Simulation summary

At the DFT-r2SCAN level, Sr8CoMn2N8 (C2/m) shows a G-modulus of 35.5 GPa, a Young's modulus of 90.6 GPa, a Poisson's ratio σ of 0.28, a density of 4.58 g/cm3, a bulk modulus B of 65.9 GPa and a universal anisotropy index A^U of 0.35. At the DFT-r2SCAN level, WMo₂Fe₃Ge₃ (P3m1) shows a G-modulus of 110 GPa and a Young's modulus of 284 GPa.